We ran HSE06 on zincblende gallium monoarsenide and found that its calculated smallest direct band-gap energy Eg,dir is 1.28 eV, its calculated Eg^SOC is 1.17 eV, its mass per unit volume is 5.24 g/cm3 and its signed distance to the hull of all other phases (positive above) is -451 meV per atom. Experimentally, it has a band gap of 1.5 eV (300 K), a band gap of 1.43 eV (bulk) and a density of 5.32 g/cm³ (semi-insulating).

When PdNaKH₄ (I4̄m2) is calculated with HSE06, the calculated smallest direct band-gap energy Eg,dir is 3.53 eV and the calculated Eg^SOC is 3.48 eV.

We ran HSE06 on PuRhZnO₆ (P3̄1c) and found that its calculated smallest direct band-gap energy Eg,dir is 1.82 eV.

We ran HSE06 on NbHgBr₆ (C2/m) and found that its calculated smallest direct band-gap energy Eg,dir is 2.04 eV.

We ran HSE06 on NaTcO₅P (C2/c) and found that its calculated smallest direct band-gap energy Eg,dir is 2.62 eV.

We ran HSE06 on PdK₂Cl₂F₄ (I4/mmm) and found that its calculated smallest direct band-gap energy Eg,dir is 2.86 eV and its calculated Eg^SOC is 2.80 eV.

We ran r²SCAN on Re₂Nd₄O₁₁ (P4₂/n) (remark: 4f levels left out) and found that its calculated smallest direct band-gap energy Eg,dir is 0.79 eV, its calculated Eg^SOC is 0.79 eV and its calculated direct gap Eg,dir with spin-orbit coupling included is 0.81 eV.

When AlHgTeBr (P3m1) is calculated with r²SCAN+rVV10, the calculated smallest direct band-gap energy Eg,dir is 2.66 eV and the calculated Eg^SOC is 2.49 eV.

We ran HSE06 on Fr2MoBr6 (Fm-3m) and found that its calculated smallest direct band-gap energy Eg,dir is 1.46 eV.

We ran HSE06 on RbZr2(PO4)3 (R-3c) and found that its calculated smallest direct band-gap energy Eg,dir is 6.35 eV and its calculated Eg^SOC is 6.33 eV.

We ran HSE06 on AlFe₃Mg₇Ag₇O₃F₂₇ (P3) and found that its calculated smallest direct band-gap energy Eg,dir is 2.86 eV.

When C₄H₁₀Cl₄S₂Te (P2₁) is calculated with HSE06, the calculated smallest direct band-gap energy Eg,dir is 3.14 eV, the calculated Eg^SOC is 2.88 eV and the calculated direct gap Eg,dir with spin-orbit coupling included is 2.88 eV.